First-principles data

At the MACE-MPA-0+D3(BJ) (machine-learned potential) level, In2Ge2O7 (P21/c) shows a unit-cell volume of 288.5 Å³ and a number of atoms in the cell of 22.
According to r2SCAN, AgGa2 (#225) has a unit-cell volume (Z = 4) of 231.8 Å³.
According to PET-OMat-S (machine-learned potential), W2Ga2Al7 (#12) has a volume of the conventional unit cell of 359.2 Å³, a number of atoms in the cell of 22 and a volume per atom of 16.33 Å³.
According to r2SCAN, FeScO2(OH)2 (#43) has a unit cell volume (Z = 8) of 567.7 Å³.
According to r2SCAN, La2Pt3GaAl4 (#115) has a unit cell volume (10 atoms) of 197.2 Å³.
According to SevenNet-0 (machine-learned potential), zirconium oxide (#137) has a unit cell volume of 70.50 Å³ and a number of formula units Z of 2.
According to r2SCAN, LaAu2Zn2 (#69) has a conventional cell volume of 417.3 Å³ and a number of formula units Z of 4.
According to r2SCAN, Cs2Ag2SiF12 (#12) has a conventional cell volume (Z = 2) of 605.9 Å³.
At the Stillinger-Weber (force field) level, zinc monoselenide shows a volume of the conventional unit cell (8 atoms) of 182.2 Å³ and a volume per atom of 22.77 Å³.
At the HSEsol level, KAu3S2 (#166) shows a conventional cell volume (hexagonal axes) of 1026 Å³ and a number of formula units Z of 6.
According to r2SCAN+rVV10, Hf3Te5 (#2) has a unit cell volume (16 atoms) of 459.0 Å³ and a volume per atom of 28.69 Å³.
According to r2SCAN+rVV10, antifluorite dilithium telluride has a unit cell volume of 272.2 Å³ and a number of formula units Z of 4.